HSE06 run on Hf2(CN2)N2 (space group P-3m1, No. 164) finished: formation enthalpy = -1.17 eV atom⁻¹
BLYP run on hexagonal yttrium indium oxide (space group P63cm, No. 185) finished: formation enthalpy = -2.66 eV atom⁻¹
PBEsol run on Pb2SnSiAs4 (space group I-4, No. 82) finished: formation enthalpy = 0.09 eV atom⁻¹
r2SCAN run on Na2SnIr2S6 (sodium tin iridium sulfide) (space group C2/m, No. 12) finished: formation enthalpy = -0.83 eV atom⁻¹
PBEsol run on Pt-Pd-Ni compound Pt2PdNi5 (space group R3m, No. 160) finished: formation enthalpy = 0.03 eV atom⁻¹
r²SCAN+rVV10 run on TaTiSi (tantalum titanium silicide) (space group P-62m, No. 189) finished: formation enthalpy = -0.67 eV atom⁻¹
r2SCAN run on lautarite (calcium iodate) finished: formation enthalpy = -1.12 eV atom⁻¹ [measured: formation enthalpy -1002.5 kJ/mol (single crystal, 298 K)]
r2SCAN run on Mg5Al7O16 (magnesium aluminum oxide) (space group P2/m, No. 10) finished: formation enthalpy = -3.11 eV atom⁻¹
HSEsol run on ZnSnSb2 (space group I-42d) finished: formation enthalpy = -0.10 eV atom⁻¹
r2SCAN run on Co-Pt-Zn compound CoPtZn6 (space group Fmmm, No. 69) finished: formation enthalpy = -0.17 eV atom⁻¹
r2SCAN run on Ca-Ni-Ga compound Ca3Ni2Ga4 (space group C2/m, No. 12) finished: formation enthalpy = -0.48 eV atom⁻¹
r2SCAN run on ScS0.733As0.267 (space group Fm-3m, No. 225), random solid solution finished: formation enthalpy = -1.98 eV atom⁻¹
vdW-DF3-opt1 run on Cs2AsP2 (space group C2/m) finished: formation enthalpy = -0.51 eV atom⁻¹
MACE-MPA-0 (machine-learned potential) run on LiHg2InSe2S2 (space group P-4, No. 81), 2:2 superlattice finished: formation enthalpy = -0.54 eV atom⁻¹
r2SCAN run on Mg-Cu-Au compound Mg3CuAu2 (space group Cmmm, No. 65) finished: formation enthalpy = -0.42 eV atom⁻¹
BLYP run on Pb4S3Se (space group P21/m, No. 11) (remark: doubtful: it includes the strain energy of another functional's geometry) finished: formation enthalpy = -0.59 eV atom⁻¹
r²SCAN+rVV10 run on rhenium trichloride (space group P21/m, No. 11) finished: formation enthalpy = -0.91 eV atom⁻¹ [measured: ReCl3 (hexagonal, R-3m): formation enthalpy -0.683 eV/atom (298 K)]
rVV10 run on GeSSe (space group P-3m1) finished: formation enthalpy = -0.16 eV atom⁻¹
r2SCAN run on Sc2IrGe (space group P21/m) finished: formation enthalpy = -0.95 eV atom⁻¹
r2SCAN run on Mo-Pd compound MoPd3 (space group R-3m, No. 166) finished: formation enthalpy = -0.03 eV atom⁻¹
r2SCAN run on CdB4N4 (space group P-6m2, No. 187) finished: formation enthalpy = -1.19 eV atom⁻¹
r2SCAN run on Ba3GaN3HF (space group P-1) finished: formation enthalpy = -1.29 eV atom⁻¹
r2SCAN run on Pt-Cu compound Pt2Cu3 (space group P42/m, No. 84) finished: formation enthalpy = -0.12 eV atom⁻¹
r2SCAN run on HfTiV2Ge2 (hafnium titanium vanadium germanide) (space group I4mm, No. 107) finished: formation enthalpy = -0.65 eV atom⁻¹
r2SCAN run on MgCoRu2C (magnesium cobalt ruthenium carbide) (space group P4/mmm, No. 123) finished: formation enthalpy = 0.05 eV atom⁻¹
r²SCAN+U run on Ag2NiPO4 (space group Pmn21, No. 31) finished: formation enthalpy = -1.33 eV atom⁻¹
PBEsol run on K2AlInSb2 (space group P21/m), 4 + 4 superlattice finished: formation enthalpy = -0.31 eV atom⁻¹
r2SCAN run on GeSi31O64 (space group C2, No. 5) finished: formation enthalpy = -2.97 eV atom⁻¹
r2SCAN run on RuRhZnGe (ruthenium rhodium zinc germanide) (space group F-43m, No. 216) finished: formation enthalpy = -0.38 eV atom⁻¹
PBEsol run on Sc2S (space group P63/mmc) finished: formation enthalpy = -1.24 eV atom⁻¹
r²SCAN+U run on FeTi2O5F (space group I41md, No. 109) finished: formation enthalpy = -2.85 eV atom⁻¹
MACE-MPA-0 (machine-learned potential) run on Ti-Rh compound TiRh3 (space group P63/mmc, No. 194) finished: formation enthalpy = -0.61 eV atom⁻¹